Simulation summary

[r²SCAN] Ti2Se (Pnma): product of resistivity and electron mean free path along the least favourable axis = 43.3 ×10⁻¹⁶ Ω m²
[r²SCAN+rVV10 with HSE06 band edges] InGa2Te3 (No. 12), Te vacancy, Wyckoff 4i, x = 0.47, y = 0, z = 0.68, growth conditions giving the defect its lowest formation energy: defect formation energy with E_F halfway between the VBM and CBM = 1.28 eV
[r²SCAN] amorphous Si4O5N2, Cl on O's site, mean over sites (remark: the same calculation in HSE06 failed its lab check in oxides; a learned potential made the glass): E(+/0) - E_VBM = 2.24 eV, E(0/-) - E_VBM = 1.97 eV, E(+/-) - E_VBM = 2.11 eV
[HSE06] VHO (No. 216): calculated band gap = 3.24 eV
[HSE06] rhodium(V) fluoride (No. 15): calculated smallest direct band-gap energy E_g,dir = 1.75 eV
[r²SCAN] Sc6SiTe3S2 (C2/m): D(E_F) = 0.47 per eV per atom
[r²SCAN] LaMgGa (No. 62): lightness in the CIE L*a*b* color space = 83, CIELAB a* = -2, b* coordinate in CIELAB colour space = -2, C* (CIELAB color) = 2
[PBEsol] MgCd2ZnSe4 (Cm): polycrystalline longitudinal sound velocity = 3.873 km s⁻¹, transverse acoustic velocity v_T in polycrystalline form = 1.835 km s⁻¹, θ_D from elastic constants = 207.1 K